Computed values

ZnIn2SiP4 (space group Pc) | r2SCAN+rVV10 | unit cell volume: 349.9 Å³ | number of atoms in the cell: 16
Ge2Bi2Se5 (space group P-3m1, No. 164) | r2SCAN+rVV10 | unit cell volume: 233.3 Å³ | number of atoms in the cell: 9
Pd (space group Cmcm, No. 63) | BEEF-vdW | unit cell volume: 126.4 Å³ | number of atoms in the cell: 8 | volume per atom: 15.80 Å³
Ca4Zr3O10 (space group I4/mmm) | r2SCAN+rVV10 | unit cell volume: 475.0 Å³ | number of atoms in the cell: 34
BaSrHf2O6 (space group Fm-3m, No. 225) | DFT (PBEsol) | unit cell volume: 562.0 Å³ | number of formula units Z: 4
ordered Cd0.8Hg0.2S0.2Te0.8 (space group R3m, No. 160) | Stillinger-Weber (force field) | unit cell volume (hexagonal axes): 958.2 Å³ | number of atoms in the cell: 30
BeHg3Te4 (space group I-42m, No. 121) | DFT (PBEsol) | unit cell volume (16 atoms): 495.0 Å³
WSSe (space group R3m, No. 160) | GFN1-xTB (tight binding) (remark: doubtful: it relaxed to a cell whose proportions differ from the given one's by over 8%) | unit cell volume (hexagonal axes): 157.8 Å³ | number of formula units Z: 3 | volume per atom: 17.53 Å³
diamond-cubic Ge | PBE+D3 | unit cell volume: 189.9 Å³ | number of atoms in the cell: 8
InGaTeSe (space group R3m, No. 160) | HSE06+D3 | unit cell volume (hexagonal axes): 342.8 Å³ | number of formula units Z: 3
Y2WC2 (space group C2/c, No. 15) | DFT (r2SCAN) | unit cell volume: 332.0 Å³ | number of formula units Z: 4
GaBP2 (space group P-4m2, No. 115) | rSCAN | unit cell volume (Z = 1): 62.41 Å³ | volume per atom: 15.60 Å³